Computed values

Crystal; Symmetry; System; Functional; Result
Pd9Sc2Te; P4/mmm, #123; -; DFT (r2SCAN); calculated electronic band gap E_g with SOC included 0.00 eV
U2PaCs3Se6; C2/m, #12; -; r2SCAN+rVV10; calculated electronic band gap E_g with SOC included 0.00 eV
Cr4AuGaC2; P-6m2; -; DFT (r2SCAN); calculated electronic band gap E_g with SOC included 0.00 eV
Al3Pt12V; P4/mmm, #123; -; DFT (r2SCAN); calculated electronic band gap E_g with SOC included 0.00 eV
BiAg5Se6; C2/m, #12; -; hybrid DFT (HSE06); calculated electronic band gap E_g with SOC included 0.00 eV
Ir5MoHf6; Cmmm, #65; -; DFT (r2SCAN); calculated electronic band gap E_g with SOC included 0.00 eV
CuIrRhSi; F-43m, #216; -; DFT (r2SCAN); calculated electronic band gap E_g with SOC included 0.00 eV
Pd2PtP; Pnma; -; DFT (r2SCAN); calculated electronic band gap E_g with SOC included 0.00 eV
ZnAl0.25Ga1.75O4; Fd-3m; random alloy; hybrid DFT (HSE06); "calculated electronic band gap E_g with SOC included 4.55 eV; calculated lowest direct bandgap 4.77 eV; calculated band-gap bowing 0.61 eV"
Ir2BaGeB; I4mm, #107; -; DFT (r2SCAN); calculated electronic band gap E_g with SOC included 0.00 eV
ordered Ta2W0.5Mo2.5; P4/mmm, #123; -; DFT (r2SCAN); calculated electronic band gap E_g with SOC included 0.00 eV
Pt4SrB; P6/mmm, #191; -; DFT (r2SCAN); calculated electronic band gap E_g with SOC included 0.00 eV